Simulation summary

fcc Ag; SCC-DFTB (tight binding); cell volume V (4 atoms) 77.06 Å³
BaAlSiH [P3m1]; DFT-PBE; conventional cell volume (4 atoms) 84.94 Å³
trigonal K3NaCr2O8; SevenNet-l3i5 (machine-learned potential); volume of the unit cell 234.7 Å³; number of formula units Z 1
TlAlNP [Pmc2_1, #26]; SCAN+rVV10; cell volume V (Z = 2) 143.5 Å³
Bi2YS4Cl [C2/m, #12]; DFT-PBEsol; volume of the unit cell 376.0 Å³; number of atoms in the cell 16
HfZr3Se8 [R-3m, #166]; SevenNet-0 (machine-learned potential); unit cell volume (hexagonal axes) 853.6 Å³; number of formula units Z 3
SrRhNiBi2 [P4/nmm]; SevenNet-l3i5 (machine-learned potential); unit cell volume (10 atoms) 237.4 Å³
MgP2 [P41212]; r²SCAN+rVV10; unit cell volume (Z = 8) 547.2 Å³; volume per atom 22.80 Å³
Li2CdSnSe2Te2 [C2, #5]; B3PW91; unit cell volume 475.0 Å³; number of formula units Z 2
Sr6PbFe4O10Cl6 [P4/mmm, #123]; r²SCAN+U; cell volume V (Z = 1) 489.8 Å³; volume per atom 18.14 Å³
Al2O3 [R3m, #160]; DFT (LDA); unit cell volume (hexagonal axes, 15 atoms) 134.1 Å³
V3Mo2Sn [Cmmm, #65]; MACE-MPA-0 (machine-learned potential); volume of the conventional unit cell 183.0 Å³; number of atoms in the cell 12